First-principles data

Q: What does MACE-MPA-0+D3(BJ) (machine-learned potential) give for W4S5Se3 (P3m1)?
A: The unit cell volume is 224.5 Å³ and the number of formula units Z is 1.

Q: What does PET-OMAD-S (machine-learned potential) give for Cu3Mo (P4/mmm)?
A: The unit cell volume is 49.48 Å³ and the number of atoms in the cell is 4.

Q: What does MACE-MPA-0 (machine-learned potential) give for Al3Sb2As (Cmcm)?
A: The unit cell volume is 521.3 Å³, the number of formula units Z is 4 and the volume per atom is 21.72 Å³.

Task: estimate the r2SCANh result for Mg23ON15H (P1).
Answer: unit cell volume (80 atoms) 972.0 Å³

Q: What does DFT (PBEsol) give for hafnium monoboride (HfB) (Cmcm)?
A: The unit cell volume (Z = 4) is 101.4 Å³ and the volume per atom is 12.67 Å³.

Q: What does DFT-LDA give for BST50 (BaSrTi2O6) (P4mm)?
A: The unit cell volume is 119.1 Å³, the number of atoms in the cell is 10 and the volume per atom is 11.91 Å³.

Q: What does SevenNet-0 (machine-learned potential) give for NbTaLiNaO6 (R3)?
A: The unit cell volume (hexagonal axes) is 355.3 Å³, the number of atoms in the cell is 30 and the volume per atom is 11.84 Å³.

Q: What does DFT (r2SCAN) give for CdMgSTe (I-4m2)?
A: The unit cell volume is 373.6 Å³ and the number of atoms in the cell is 16.

Task: estimate the DFT (PBEsol) result for GaCoRuTa (F-43m).
Answer: unit cell volume (Z = 4) 218.7 Å³

Task: estimate the DFT (r2SCAN) result for PtPdRhNi (I-4m2).
Answer: unit cell volume (Z = 2) 110.9 Å³

Q: What does DFT (r2SCAN) give for Ni4Ti3Sc (R-3m)?
A: The unit cell volume (hexagonal axes) is 339.1 Å³, the number of formula units Z is 3 and the volume per atom is 14.13 Å³.

Task: estimate the r2SCAN+rVV10 result for RbMn3O6 (C2/c).
Answer: unit cell volume 571.2 Å³, number of formula units Z 4 and volume per atom 14.28 Å³

Task: estimate the DFT (PBEsol) result for silver zinc tin sulfide (Ag2ZnSnS4) (Aem2).
Answer: unit cell volume (32 atoms) 714.9 Å³ and volume per atom 22.34 Å³

Q: What does DFT (r2SCAN) give for Ti5N4 (I4/m)?
A: The unit cell volume is 188.8 Å³ and the number of formula units Z is 2.

Task: estimate the revTPSS result for rock salt lead telluride (Fm-3m).
Answer: unit cell volume (Z = 4) 273.3 Å³ and volume per atom 34.16 Å³

Q: What does SCAN+rVV10 give for 9R-BaGeO3 (R-3m)?
A: The unit cell volume (hexagonal axes, Z = 9) is 582.0 Å³.